Calculated properties

- CoNiSb6 (C2/m): PBE unit cell volume 774.0 Å³, number of atoms in the cell 32
- ScGaN₂ (R3̄m): LDA cell volume (hexagonal axes) 120.2 Å³, number of formula units Z 3, volume per atom 10.02 Å³
- InGaN₂ (Pmc2₁): PET-MAD-S 1.6 (machine-learned potential) cell volume V 106.7 Å³, number of atoms in the cell 8
- IrSnSe₄ (P2/m): r2SCAN+D3(BJ)-ATM volume of the conventional unit cell 133.9 Å³, number of atoms in the cell 6
- Zr₂Ta₂TiSe₁₀ (P3m1): rev-vdW-DF2 unit cell volume (15 atoms) 343.8 Å³
- cubic perovskite lead metastannate: r2SCAN volume of the conventional unit cell 67.70 Å³, number of atoms in the cell 5
- Y₂Cr₄Co₃C₃ (C2/c): r2SCAN unit cell volume (Z = 4) 607.7 Å³, volume per atom 12.66 Å³
- TaMo₃S₇Te (Cm): PBE+D3(BJ) unit cell volume (24 atoms) 442.8 Å³
- MgSc2N (P63/mmc): PET-OMat-S (machine-learned potential) unit cell volume 143.2 Å³, number of formula units Z 2
- V₃Ir₁₁ (Cmmm): PBE cell volume (Z = 2) 396.2 Å³
- Na2NiCoAs2 (P-4m2): PBE volume of the conventional unit cell (6 atoms) 108.8 Å³
- LaCoAs₃ (C2/m): PBEsol unit cell volume (Z = 4) 466.5 Å³, volume per atom 23.32 Å³
- Hf₃B₂N₂ (R3m): r2SCAN cell volume (hexagonal axes, Z = 3) 231.2 Å³
- Al3InSb3N (R3m): LDA unit cell volume (hexagonal axes) 570.3 Å³, number of atoms in the cell 24
- Sn₅S₂Te₃ (Cm): LDA unit cell volume (20 atoms) 550.3 Å³, volume per atom 27.51 Å³
- AgCuAl₂Te₄ (I4̄2m): PBEsol unit cell volume (16 atoms) 452.7 Å³
- FeCo9Pt2 (P3m1): PBEsol volume of the conventional unit cell 138.2 Å³, number of formula units Z 1
- TiTaMo₄ (Cmmm): PBEsol cell volume 187.9 Å³, number of formula units Z 2
- Sc₃PdAl₃Si₂ (P6̄2m): r2SCAN unit-cell volume (9 atoms) 153.5 Å³
- PbSi₅Ge₄C₂ (Cm): r2SCAN volume of the conventional unit cell (24 atoms) 447.8 Å³, volume per atom 18.66 Å³
- PdSn₂ (Fm3̄m): vdW-DF2 cell volume 317.3 Å³, number of atoms in the cell 12, volume per atom 26.44 Å³
- AgSbKr₂Cl₆ (Fm3̄m): r2SCAN conventional cell volume (Z = 4) 1110 Å³, volume per atom 27.74 Å³
- GaBNP (P3m1): PBEsol unit cell volume 93.88 Å³, number of atoms in the cell 8
- NbSiSb (P4/nmm): r2SCAN unit cell volume 109.7 Å³, number of atoms in the cell 6